Computed values

| Compound | Space group | Method | Unsigned on-site spin magnetic moment (Sc, w/ SOC) [μ_B] |
|---|---|---|---|
| La2ScSn | P4/mmm | r2SCAN meta-GGA | 0.51 |